Calculated properties

compound, symmetry, method, result
MgSeO4, Pnma, DFT (r2SCAN), cell volume (Z = 4) 298.3 Å³
Ga4NAs2Sb, R3m, DFT (PBEsol), "cell volume (hexagonal axes, Z = 3) 507.5 Å³; volume per atom 21.15 Å³"
anosovite-type Ta3N5, -, DFT (r2SCAN), volume of the conventional unit cell 409.0 Å³; number of formula units Z 4
SiC, "P4122, No. 91", B1WC, volume of the conventional unit cell (8 atoms) 86.82 Å³
InAlPAs, "R3m, No. 160", DFT (PBEsol), unit cell volume (hexagonal axes) 288.5 Å³; number of atoms in the cell 12
CdIn2, "Fm-3m, No. 225", PET-OMat-S (machine-learned potential), conventional cell volume (Z = 4) 342.5 Å³
In3P2As, I-4m2, PET-OMat-S (machine-learned potential), volume of the unit cell 329.8 Å³; number of atoms in the cell 12
SrAl2O4, P21, optB86b-vdW, unit cell volume 384.7 Å³; number of atoms in the cell 28
CoPtPdNi, "P2/m, No. 10", DFT (r2SCAN), conventional cell volume 53.14 Å³; number of atoms in the cell 4; volume per atom 13.28 Å³
Hf6Sc2In, "Immm, No. 71", hybrid DFT (HSE06), unit cell volume 409.5 Å³; number of atoms in the cell 18
In3GaAs3Sb, "R3m, No. 160", r2SCAN+SOC, conventional cell volume (hexagonal axes) 686.0 Å³; number of atoms in the cell 24
Li2NiFe3F12, "P2, No. 3", hybrid DFT (HSE06), unit-cell volume (18 atoms) 201.4 Å³
Al5P3AsSb, R3m, PET-MAD-S 1.6 (machine-learned potential), "conventional cell volume (hexagonal axes, 30 atoms) 678.6 Å³"
ordered Ba0.5Ca0.5B6, "Fm-3m, No. 225", DFT (r2SCAN), volume of the conventional unit cell 595.3 Å³; number of atoms in the cell 56; volume per atom 10.63 Å³
Rb4MoSe4, P-43m, PET-OMat-S (machine-learned potential), volume of the unit cell (9 atoms) 345.1 Å³; volume per atom 38.34 Å³
Mg3ZnO4, Pm-3m, PW91, conventional cell volume 77.75 Å³; number of formula units Z 1; volume per atom 9.719 Å³
Mg4AgAl3, P4/mmm, DFT (r2SCAN), unit cell volume (8 atoms) 149.6 Å³
Hf5N2, C2/c, DFT (r2SCAN), cell volume V 461.2 Å³; number of formula units Z 4; volume per atom 16.47 Å³
layered perovskite RbLaTa2O7, -, DFT (r2SCAN), cell volume V (Z = 1) 169.3 Å³
TiMoN, "P3m1, No. 156", SevenNet-l3i5 (machine-learned potential), unit cell volume 36.15 Å³; number of atoms in the cell 3
ordered CdS0.5Te0.5, "P4/mmm, No. 123", DFT (r2SCAN), unit cell volume (4 atoms) 97.56 Å³
WAl2Mo2C5, "R3m, No. 160", DFT (r2SCAN), conventional cell volume (hexagonal axes) 303.4 Å³; number of formula units Z 3
Ga3AlN3P, "R3m, No. 160", MACE-MPA-0 (machine-learned potential), "volume of the unit cell (hexagonal axes, 24 atoms) 323.8 Å³"
Ba3Zn2Ga4, P-6m2, r2SCAN+rVV10, cell volume (18 atoms) 507.2 Å³; volume per atom 28.18 Å³